Computed values

Formula; Space group; Method; Result
LiGaSi7P2; P3m1; DFT-HSE06; unit cell volume (11 atoms) 219.1 Å³
CaAuZn3; #107; DFT-PBEsol; "unit cell volume 188.3 Å³; number of formula units Z 2"
Mo16Ni31Ir; Fmm2; DFT-PBEsol; "unit cell volume 2300 Å³; number of atoms in the cell 192"
Zn5SnSi; #123; DFT (LDA); "unit cell volume 116.0 Å³; number of atoms in the cell 7; volume per atom 16.57 Å³"
NbZr5C6; #164; DFT-r2SCAN; "unit cell volume 152.8 Å³; number of atoms in the cell 12"
C14 ScMn2; #194; revPBE+D3; "unit cell volume 161.6 Å³; number of atoms in the cell 12; volume per atom 13.47 Å³"
ScGaAl2P4; #123; DFT-r2SCAN; "unit cell volume 136.3 Å³; number of atoms in the cell 8"
barium titanium sulfide; #99; WC; "unit cell volume 108.7 Å³; number of atoms in the cell 5"
In3Ga4P6As; Cm; DFT-r2SCAN; unit cell volume (28 atoms) 639.5 Å³
W4CoP; P4/mcc; DFT-PBEsol; "unit cell volume 165.6 Å³; number of formula units Z 2"
Cs2SeF2Cl4; I4/mmm; rMS-RPBEl; unit cell volume (18 atoms) 639.5 Å³
LuTiN2; #166; HSE03; unit cell volume (hexagonal axes, Z = 3) 133.4 Å³
Li2MgH4; #139; PET-OMat-S+D3(BJ) (machine-learned potential); unit cell volume (Z = 2) 138.3 Å³
NaBa2Fe3O6; #69; PBE+U; "unit cell volume 1500 Å³; number of formula units Z 8"
Li2Cu3MgO6; #2; DFT-r2SCAN; "unit cell volume 113.8 Å³; number of formula units Z 1"
C4H12Cl4FeN; #28; r2SCAN+rVV10; "unit cell volume 546.0 Å³; number of formula units Z 2"
Ba3B2Se6; #12; r2SCAN+rVV10; "unit cell volume 650.8 Å³; number of formula units Z 2"
HfSn4S9Se; #8; r2SCAN+D3(BJ)-ATM; unit cell volume (30 atoms) 706.4 Å³
BaYCuSe3; Cmcm; DFT-HSE06; "unit cell volume 623.8 Å³; number of atoms in the cell 24"
Mn2PtGe; P4/mmm; AM05; "unit cell volume 52.60 Å³; number of atoms in the cell 4"
CoPdZn2; #123; DFT-r2SCAN; "unit cell volume 52.36 Å³; number of atoms in the cell 4"
niobium phosphide; #109; DFT-PBEsol; "unit cell volume 125.5 Å³; number of atoms in the cell 8"
Al(CN2)F; Pmmm; DFT-r2SCAN; "unit cell volume 55.05 Å³; number of formula units Z 1"
Co2BeGe2; Pnma; DFT-r2SCAN; "unit cell volume 230.6 Å³; number of atoms in the cell 20; volume per atom 11.53 Å³"
CsAgTcF6; P-31c; DFT-r2SCAN; "unit cell volume 384.5 Å³; number of formula units Z 2"
Ta2TiSi3C6; #156; TM; "unit cell volume (Z = 1) 143.4 Å³; volume per atom 11.95 Å³"
Ba3ZrHf2O9; P4/mmm; PET-MAD-S 1.6+D3(BJ) (machine-learned potential); "unit cell volume (Z = 1) 218.0 Å³; volume per atom 14.53 Å³"
defect chalcopyrite zinc indium selenide; -; DFT-PBEsol; unit cell volume (14 atoms) 370.4 Å³
AlSb; R-3m; rev-vdW-DF2; "unit cell volume (hexagonal axes) 283.9 Å³; number of atoms in the cell 12; volume per atom 23.66 Å³"
NdGa2Sb; #123; SevenNet-l3i5 (machine-learned potential); "unit cell volume 95.28 Å³; number of atoms in the cell 4"
2H-gallium antimonide; -; r2SCAN+rVV10; "unit cell volume (4 atoms) 113.6 Å³; volume per atom 28.41 Å³"
bcc indium; -; DFT (LDA); "unit cell volume 50.13 Å³; number of atoms in the cell 2"